First-principles data

Formula  Symmetry  Method  Result
iridium  R3̄m  r2SCAN  absorption cross section per unit volume of a small sphere in water from 400 to 700 nm 6.2 μm²/μm³; absorption cross section per unit volume of a small sphere in water from 700 to 1350 nm 2.3 μm²/μm³
Cu₃TiTe₂Se₂  Cmm2  r2SCAN  single-crystal elastic constant C11 63.1 GPa; single-crystal elastic constant C12 26.2 GPa; single-crystal elastic constant C13 17.1 GPa; single-crystal elastic constant C22 37.9 GPa; single-crystal elastic constant C23 20.7 GPa; single-crystal elastic constant C33 60.8 GPa